DFT results

| Crystal | Symmetry | Method | Result |
|---|---|---|---|
| orthorhombic LaScPtCoZn4 | Amm2 | r²SCAN+rVV10 | DOS within ~0.2 eV of EF 0.551 states/eV per atom |
| monoclinic HfTiCo2Sb2 | Pm | r²SCAN | convex hull distance ΔE_hull 9 meV per atom; crystal binding energy relative to isolated atoms 4.93 eV atom⁻¹; mass density 9.29 g/cc; formation enthalpy with spin-orbit coupling -0.665 eV atom⁻¹ |